Formula & Symmetry & System & Method & Result & experimental value \\
\hline
AuZn2 & Cmcm, no. 63 & - & r2SCAN & E_hull 20 meV per atom; cohesive energy Ec 2.30 eV atom⁻¹; electronic density of states at the Fermi level N(EF) 0.25 per eV per atom; band-structure Sommerfeld coefficient γ_band 1.74 mJ/(mol K²); crystal density 11.9 g cm⁻³; formation energy with SOC -0.188 eV atom⁻¹ & - \\
BaRuPF & P4/nmm, no. 129 & - & PBEsol+DMFT & Sommerfeld constant 3.256 mJ/(mol K²) & - \\
Cd2OTe & I-42d, no. 122 & - & r2SCAN & vibrational contribution to the entropy at 50 K 30.0 J/(mol K); vibrational contribution to the entropy at 100 K 67.2 J/(mol K); vibrational contribution to the entropy at 200 K 119.6 J/(mol K); vibrational contribution to the entropy at 298 K 154.8 J/(mol K); vibrational contribution to the entropy at 600 K 221.6 J/(mol K); vibrational contribution to the entropy at 1000 K 272.0 J/(mol K) & - \\
MgGa2I8 & C2/m & - & r2SCAN+rVV10 & vibrational contribution to the entropy at 50 K 136 J/(mol K); vibrational contribution to the entropy at 100 K 268 J/(mol K); vibrational contribution to the entropy at 200 K 436 J/(mol K); vibrational contribution to the entropy at 298 K 540 J/(mol K); vibrational contribution to the entropy at 600 K 729 J/(mol K); vibrational contribution to the entropy at 1000 K 868 J/(mol K) & - \\
BaAgGa2Si & Imm2 & - & r2SCAN & E_hull 45 meV per atom; cohesive energy Ec 3.42 eV atom⁻¹; electronic density of states at the Fermi level N(EF) 0.29 per eV per atom; band-structure Sommerfeld coefficient γ_band 3.40 mJ/(mol K²); crystal density 6.22 g cm⁻³ & - \\
Ag5MnCl8 & I-4, no. 82 & - & r2SCAN+U+rVV10 & E_hull 39 meV per atom; electronic density of states at the Fermi level N(EF) 0.53 per eV per atom; band-structure Sommerfeld coefficient γ_band 17.4 mJ/(mol K²); crystal density 4.76 g cm⁻³ & - \\
CoIr7 & Fm-3m, no. 225 & - & PBEsol+DMFT & Sommerfeld constant 35.392 mJ/(mol K²) & - \\
Cu4Zn5Al & C2/m, no. 12 & - & r2SCAN & E_hull 70 meV per atom; cohesive energy Ec 2.73 eV atom⁻¹; electronic density of states at the Fermi level N(EF) 0.26 per eV per atom; band-structure Sommerfeld coefficient γ_band 6.2 mJ/(mol K²); crystal density 7.38 g cm⁻³ & - \\
V2CAl & R-3m, no. 166 & - & PBEsol+DMFT & Sommerfeld constant 10.264 mJ/(mol K²) & V2CAl (MAX phase, P63/mmc): Sommerfeld coefficient 9.08 mJ/(mol K²) (low-temperature heat capacity) \\
KNa2P9 & P1 & element: P & r2SCAN, harmonic, at constant volume & molar heat capacity at constant volume at 298 K (harmonic, r²SCAN) 262 J/(mol K) & - \\
Ba2Au2Bi & Immm & - & r2SCAN+rVV10 & E_hull 63 meV per atom; cohesive energy Ec 3.79 eV atom⁻¹; electronic density of states at the Fermi level N(EF) 0.35 per eV per atom; band-structure Sommerfeld coefficient γ_band 4.05 mJ/(mol K²); crystal density 9.46 g cm⁻³; formation energy with SOC -0.846 eV atom⁻¹ & - \\
Ti3Cu4Sn4 & I-42m & - & r2SCAN, harmonic, at constant volume & molar heat capacity at constant volume at 298 K (harmonic, r²SCAN) 257 J/(mol K) & - \\
Sc2PdAl3 & R-3m, no. 166 & - & r2SCAN & E_hull 0.0 meV per atom; cohesive energy Ec 4.56 eV atom⁻¹; electronic density of states at the Fermi level N(EF) 0.63 per eV per atom; band-structure Sommerfeld coefficient γ_band 8.94 mJ/(mol K²); crystal density 4.40 g cm⁻³ & - \\
CuZr4Se4S4 & F-43m, no. 216 & - & r2SCAN & E_hull 12 meV per atom; cohesive energy Ec 5.29 eV atom⁻¹; electronic density of states at the Fermi level N(EF) 0.27 per eV per atom; band-structure Sommerfeld coefficient γ_band 8.2 mJ/(mol K²); crystal density 4.92 g cm⁻³ & - \\
ZrMoN & P4/nmm, no. 129 & - & PBEsol+DMFT & Sommerfeld constant 3.006 mJ/(mol K²) & - \\
BaPtSi3 & I4mm & - & PBEsol+SOC & superconducting energy gap 0.15 meV; relative width of the superconducting gap distribution 47 %; London penetration length 55 nm; coherence length 630 nm; electronic specific heat coefficient γ including electron-phonon enhancement 5.9 mJ/(K² mol of formula units); total DOS at the Fermi level (both spins) 0.34 per eV per atom & Sommerfeld coefficient 5.7 mJ/(mol K²) (BaNiSn3 type, heat capacity) \\